Simulation summary

Within r²SCAN with HSE06 band edges, Al incorporated on the Si sublattice (Al$_{Si}$) in monoclinic Ba$_3$Ca$_2$N$_6$Si$_2$ (space group C2/c) (in the growth that favours it most) is found to have a defect formation energy of the +2 charge state for E$_F$ at the valence band edge of 0.98 eV, a defect formation energy of the 0 charge state for E$_F$ at the valence band edge of 1.01 eV and a defect formation energy of the -1 charge state for E$_F$ at the valence band edge of 1.65 eV.
Within r²SCAN with HSE06 band edges, Cl incorporated on the O sublattice (Cl$_{O}$) in monoclinic hafnium molybdate (space group C2/c) (site 8f at 0.13 0.46 0.66, in the growth that favours it most) (remark: further charges may be stable) is found to have a defect formation energy of the +1 charge state for E$_F$ at the valence band edge of -1.53 eV and a defect formation energy of the 0 charge state for E$_F$ at the valence band edge of 1.34 eV.
Within r²SCAN with HSE06 band edges, a vacancy on the O sublattice (V$_{O}$) in tetragonal tricalcium aluminate (Ca$_3$Al$_2$O$_6$) (space group I4/mmm) (site 8g at 0 0.5 0.08, in the growth that favours it most) is found to have a defect formation energy of the +2 charge state for E$_F$ at the valence band edge of -4.89 eV, a defect formation energy of the +1 charge state for E$_F$ at the valence band edge of -2.06 eV, a defect formation energy of the 0 charge state for E$_F$ at the valence band edge of 1.02 eV, a defect formation energy of the -1 charge state for E$_F$ at the valence band edge of 4.55 eV and a defect formation energy of the -2 charge state for E$_F$ at the valence band edge of 8.66 eV.
A vacancy on the Sr sublattice (V$_{Sr}$) in monoclinic Ga$_2$O$_8$Si$_2$Sr (space group P2$_1$/c) (in the growth that favours it most) was studied in r²SCAN with HSE06 band edges (remark: further charges may be stable), where its defect formation energy of the -1 charge state for E$_F$ at the valence band edge equals 6.25 eV and its defect formation energy of the -2 charge state for E$_F$ at the valence band edge equals 8.69 eV.
Ag incorporated on the Zn sublattice (Ag$_{Zn}$) in rhombohedral indium gallium zinc oxide (ZnInGaO$_4$) (space group R3m) (in the growth that favours it most) was studied in r²SCAN with HSE06 band edges, where its defect formation energy of the 0 charge state for E$_F$ at the valence band edge equals 1.87 eV and its defect formation energy of the -1 charge state for E$_F$ at the valence band edge equals 4.25 eV.
Within r²SCAN with HSE06 band edges, a vacancy on the Cs sublattice (V$_{Cs}$) in orthorhombic CsF$_2$H$_4$N (space group Pnma) (in equilibrium with the phases into which the crystal would decompose) (remark: further charges may be stable) is found to have a defect formation energy of the -1 charge state for E$_F$ at the valence band edge of 5.61 eV.
N on O's site in orthorhombic Y2TiO5 (space group Pnma) (site 4c at 0.27 0.25 0.38, in the growth that favours it most) was studied in r²SCAN with HSE06 band edges (remark: further charges may be stable), where its defect formation energy of the +3 charge state for E$_F$ at the valence band edge equals -2.20 eV, its defect formation energy of the +2 charge state for E$_F$ at the valence band edge equals -1.13 eV, its defect formation energy of the 0 charge state for E$_F$ at the valence band edge equals 2.16 eV and its defect formation energy of the -1 charge state for E$_F$ at the valence band edge equals 4.26 eV.
Cl incorporated on the O sublattice (Cl$_{O}$) in triclinic C$_7$H$_{14}$N$_2$O$_4$ (space group P$\bar{1}$) (site 2i at 0.37 0.53 0.31, in equilibrium with the phases into which the crystal would decompose) was studied in r²SCAN+rVV10 with HSE06 band edges, where its defect formation energy of the +1 charge state for E$_F$ at the valence band edge equals -1.55 eV, its defect formation energy of the 0 charge state for E$_F$ at the valence band edge equals 1.89 eV and its defect formation energy of the -1 charge state for E$_F$ at the valence band edge equals 5.85 eV.
Interstitial H (H$_{i}$) in monoclinic FMoO$_4$Tm (space group C2/m) (in the growth that favours it most) was studied in r²SCAN with HSE06 band edges, where its defect formation energy of the +1 charge state for E$_F$ at the valence band edge equals -2.40 eV, its defect formation energy of the 0 charge state for E$_F$ at the valence band edge equals 1.51 eV and its defect formation energy of the -1 charge state for E$_F$ at the valence band edge equals 6.24 eV.
Within r²SCAN with HSE06 band edges, Cl on O's site in Ba3Hf2O7 (space group I4/mmm) (site 4e at 0 0 0.31, in the growth that favours it most) is found to have a defect formation energy of the +1 charge state for E$_F$ at the valence band edge of -2.37 eV and a defect formation energy of the 0 charge state for E$_F$ at the valence band edge of 2.81 eV.
A substitutional Tm impurity at the Sn site in alpha-SnSe (in the growth limit that most favours this defect) was studied in r²SCAN+rVV10 with HSE06 band edges, where its defect formation energy of the +1 charge state for E$_F$ at the valence band edge equals 0.56 eV and its defect formation energy of the 0 charge state for E$_F$ at the valence band edge equals 1.60 eV.
Within r²SCAN+rVV10 with HSE06 band edges, Ge on the Pd site (Ge$_{Pd}$) in monoclinic GeO$_4$Pd (space group C2/m) (in equilibrium with the phases into which the crystal would decompose) is found to have a defect formation energy of the +1 charge state for E$_F$ at the valence band edge of 0.49 eV and a defect formation energy of the 0 charge state for E$_F$ at the valence band edge of 0.54 eV.
A vacancy on the O sublattice (V$_{O}$) in orthorhombic GaLaOS$_2$ (space group Pbcm) (in the growth that favours it most) was studied in r²SCAN with HSE06 band edges (remark: further charges may be stable), where its defect formation energy of the 0 charge state for E$_F$ at the valence band edge equals 1.16 eV, its defect formation energy of the -1 charge state for E$_F$ at the valence band edge equals 3.90 eV and its defect formation energy of the -2 charge state for E$_F$ at the valence band edge equals 6.58 eV.
Within r²SCAN+rVV10 with HSE06 band edges, Cr incorporated on the Mg sublattice (Cr$_{Mg}$) in orthorhombic Ba$_2$BiMgSb (space group Cmc2$_1$) (in the growth that favours it most) is found to have a defect formation energy of the +3 charge state for E$_F$ at the valence band edge of 1.84 eV, a defect formation energy of the +2 charge state for E$_F$ at the valence band edge of 1.17 eV, a defect formation energy of the +1 charge state for E$_F$ at the valence band edge of 0.97 eV, a defect formation energy of the 0 charge state for E$_F$ at the valence band edge of 1.14 eV and a defect formation energy of the -1 charge state for E$_F$ at the valence band edge of 1.68 eV.
Li incorporated on the Mg sublattice (Li$_{Mg}$) in trigonal CdMg$_2$O$_3$ (space group P$\bar{3}$m1) (in the growth that favours it most) was studied in r²SCAN with HSE06 band edges (remark: further charges may be stable), where its defect formation energy of the +1 charge state for E$_F$ at the valence band edge equals 2.08 eV, its defect formation energy of the 0 charge state for E$_F$ at the valence band edge equals 1.30 eV and its defect formation energy of the -1 charge state for E$_F$ at the valence band edge equals 2.32 eV.
Within r²SCAN with HSE06 band edges, Ga incorporated on the Si sublattice (Ga$_{Si}$) in orthorhombic B$_{12}$MgSi$_2$ (space group Pnma) (site 4c at 0.08 0.25 0.87, in the growth that favours it most) is found to have a defect formation energy of the +1 charge state for E$_F$ at the valence band edge of 1.76 eV, a defect formation energy of the 0 charge state for E$_F$ at the valence band edge of 1.49 eV and a defect formation energy of the -1 charge state for E$_F$ at the valence band edge of 2.66 eV.
Within r²SCAN+rVV10 with HSE06 band edges, Eu incorporated on the Zn sublattice (Eu$_{Zn}$) in rhombohedral AlSbTeZn (space group R3m) (in the growth that favours it most) is found to have a defect formation energy of the +1 charge state for E$_F$ at the valence band edge of 2.10 eV, a defect formation energy of the 0 charge state for E$_F$ at the valence band edge of 1.99 eV and a defect formation energy of the -1 charge state for E$_F$ at the valence band edge of 4.49 eV.
Within r²SCAN+rVV10 with HSE06 band edges, Cu incorporated on the Mo sublattice (Cu$_{Mo}$) in molybdenite (molybdenum disulfide) (space group P6$_3$/mmc) (in the growth that favours it most) is found to have a defect formation energy of the +1 charge state for E$_F$ at the valence band edge of 3.73 eV, a defect formation energy of the 0 charge state for E$_F$ at the valence band edge of 3.71 eV, a defect formation energy of the -1 charge state for E$_F$ at the valence band edge of 4.26 eV, a defect formation energy of the -2 charge state for E$_F$ at the valence band edge of 5.30 eV, a defect formation energy of the -3 charge state for E$_F$ at the valence band edge of 6.91 eV and a defect formation energy of the -4 charge state for E$_F$ at the valence band edge of 9.11 eV.
Within r²SCAN+rVV10 with HSE06 band edges, Sn incorporated on the In sublattice (Sn$_{In}$) in orthorhombic InScTe$_3$ (space group Cmc2$_1$) (in the growth that favours it most) is found to have a defect formation energy of the +1 charge state for E$_F$ at the valence band edge of -0.10 eV.
Within r²SCAN with HSE06 band edges, F incorporated on the O sublattice (F$_{O}$) in orthorhombic CdO$_2$Zn (space group Pna2$_1$) (site 4a at 0.06 0.61 0.36, in the growth that favours it most) (remark: further charges may be stable; Its formation energy is below zero at every Fermi level, so either the crystal takes up this defect in bulk, or a competing phase that would limit it isn't listed) is found to have a defect formation energy of the +1 charge state for E$_F$ at the valence band edge of -1.66 eV.
Interstitial H (H$_{i}$) in ZrCuSiAs-type AsLaOZn (in the growth that favours it most) was studied in r²SCAN with HSE06 band edges, where its defect formation energy of the +1 charge state for E$_F$ at the valence band edge equals 1.21 eV and its defect formation energy of the -1 charge state for E$_F$ at the valence band edge equals 2.86 eV.
Within r²SCAN+rVV10 with HSE06 band edges, Si incorporated on the N sublattice (Si$_{N}$) in monoclinic C$_2$H$_9$BKN (space group P2$_1$/c) (in equilibrium with the phases into which the crystal would decompose) is found to have a defect formation energy of the 0 charge state for E$_F$ at the valence band edge of 1.17 eV and a defect formation energy of the -1 charge state for E$_F$ at the valence band edge of 4.81 eV.
P incorporated on the S sublattice (P$_{S}$) in monoclinic PdS$_6$Ta$_2$ (space group C2/m) (site 4i at 0.01 0 0.24, in the growth that favours it most) was studied in r²SCAN+rVV10 with HSE06 band edges, where its defect formation energy of the +1 charge state for E$_F$ at the valence band edge equals 2.25 eV, its defect formation energy of the 0 charge state for E$_F$ at the valence band edge equals 1.85 eV and its defect formation energy of the -1 charge state for E$_F$ at the valence band edge equals 1.90 eV.
Li on Mg's site in MgS2O7 (space group P-1) (site 1a at 0 0 0, in the growth that favours it most) was studied in r²SCAN with HSE06 band edges (remark: further charges may be stable), where its defect formation energy of the 0 charge state for E$_F$ at the valence band edge equals 0.85 eV and its defect formation energy of the -1 charge state for E$_F$ at the valence band edge equals 2.94 eV.
Nb incorporated on the Zr sublattice (Nb$_{Zr}$) in hexagonal zirconium disulfide (ZrS$_2$) (space group P6$_3$mc) (in the growth that favours it most) was studied in r²SCAN+rVV10 with HSE06 band edges, where its defect formation energy of the +1 charge state for E$_F$ at the valence band edge equals -0.30 eV, its defect formation energy of the 0 charge state for E$_F$ at the valence band edge equals 0.70 eV and its defect formation energy of the -1 charge state for E$_F$ at the valence band edge equals 2.27 eV.
Within r²SCAN with HSE06 band edges, a vacancy on the Zn sublattice (V$_{Zn}$) in chalcopyrite zinc silicon arsenide (in the growth that favours it most) (remark: further charges may be stable) is found to have a defect formation energy of the +2 charge state for E$_F$ at the valence band edge of 2.59 eV, a defect formation energy of the -1 charge state for E$_F$ at the valence band edge of 2.36 eV and a defect formation energy of the -2 charge state for E$_F$ at the valence band edge of 2.68 eV.
A vacancy on the O sublattice (V$_{O}$) in monoclinic MoO$_6$Sr$_3$ (space group P2$_1$/c) (site 4e at 0.18 0.05 0.28, in the growth that favours it most) was studied in r²SCAN with HSE06 band edges (remark: further charges may be stable; From another starting structure this defect rearranged the whole cell, so a lower form exists, its energies are upper limits, and its levels may be wrong), where its defect formation energy of the +2 charge state for E$_F$ at the valence band edge equals -5.06 eV and its defect formation energy of the +1 charge state for E$_F$ at the valence band edge equals -2.51 eV.
Within r²SCAN with HSE06 band edges, La incorporated on the Ca sublattice (La$_{Ca}$) in gittinsite (CaO$_7$Si$_2$Zr) (in the growth that favours it most) (remark: further charges may be stable) is found to have a defect formation energy of the +1 charge state for E$_F$ at the valence band edge of -3.93 eV and a defect formation energy of the 0 charge state for E$_F$ at the valence band edge of 1.19 eV.
A vacancy on the Ag sublattice (V$_{Ag}$) in tetragonal AgCsO (space group I4/mmm) (in the growth that favours it most) was studied in r²SCAN+rVV10 with HSE06 band edges, where its defect formation energy of the +1 charge state for E$_F$ at the valence band edge equals 0.88 eV, its defect formation energy of the 0 charge state for E$_F$ at the valence band edge equals 1.29 eV and its defect formation energy of the -1 charge state for E$_F$ at the valence band edge equals 2.46 eV.
Within r²SCAN with HSE06 band edges, a vacancy on the Ta sublattice (V$_{Ta}$) in monoclinic Mg$_2$N$_3$Ta (space group C2/m) (in the growth that favours it most) is found to have a defect formation energy of the +1 charge state for E$_F$ at the valence band edge of 5.62 eV and a defect formation energy of the -5 charge state for E$_F$ at the valence band edge of 11.65 eV.
S on the Mo site (S$_{Mo}$) in trigonal Mo$_2$S$_3$Se (space group P3m1) (site 1a at 0 0 0, in the growth that favours it most) was studied in r²SCAN+rVV10 with HSE06 band edges (remark: further charges may be stable), where its defect formation energy of the 0 charge state for E$_F$ at the valence band edge equals 4.25 eV, its defect formation energy of the -1 charge state for E$_F$ at the valence band edge equals 4.97 eV and its defect formation energy of the -2 charge state for E$_F$ at the valence band edge equals 6.29 eV.
Ga vacancy in SrGa2Ge2O8 (space group P21/c) (site 4e at 0.43 0.08 0.73, in the growth that favours it most) was studied in r²SCAN with HSE06 band edges (remark: further charges may be stable), where its defect formation energy of the -3 charge state for E$_F$ at the valence band edge equals 14.21 eV.